First-principles data

monoclinic calcium indium fluoride CaIn₂F₈ (space group C2/m), F-site vacancy (VF), Wyckoff position 4i (0.19, 0, 0.81) | r2SCAN with HSE06 band edges | transition level above valence band (+1/0): 5.70 eV | transition level below conduction band (+1/0): 1.20 eV | transition level above valence band (0/-1): 5.81 eV | transition level below conduction band (0/-1): 1.09 eV
chalcopyrite CaGeN₂ | DD-r2SCANH with spin-orbit coupling | excess of the least direct gap over the band gap by DD-r2SCANH: 0.00 eV
tetragonal TiAl₃ (112) contact on hexagonal GaN (112̄0) | r2SCAN+rVV10 with HSE06 band edges (remark: this method failed a lab check: a barrier's change between two metals on one substrate) | electron barrier: 0.870 eV | hole barrier: 2.33 eV
monoclinic barium tantalum nitride Ba₂TaN₃ (space group C2/c) | r2SCAN | energy above hull: 0.0 meV/atom | cohesive energy: 5.72 eV/atom | density: 6.79 g/cm³ | formation energy with spin-orbit coupling: -1.320 eV/atom
triclinic ZnTiSb₂O₆ (space group P1) | r2SCAN | field gradient Vzz (Zn): -4.07 ×10²¹ V/m² | field gradient's asymmetry (Zn): 0.56 | quadrupole coupling size (Zn): 12.0 MHz | highest NQR line (Zn): 3.41 MHz | field gradient Vzz (Ti): 3.85 ×10²¹ V/m² | field gradient's asymmetry (Ti): 0.81
monoclinic SrNiIO₆ (space group C2) | r2SCAN | shear modulus: 48.1 GPa | Young's modulus: 125 GPa | Poisson ratio: 0.30 | density: 5.07 g/cm³ | hydrostatic bulk modulus: 97.7 GPa | universal anisotropy index: 0.97
monoclinic C₇H₇BrN₂O (space group P2₁) | HSE06 | calculated least direct gap: 4.79 eV | calculated band gap with spin-orbit coupling: 4.59 eV
(001) monoclinic terbium oxyhydroxide surface, top layer O, then H, from the bulk band edges | r2SCAN (remark: 4f levels left out) | surface electron affinity: 0.27 eV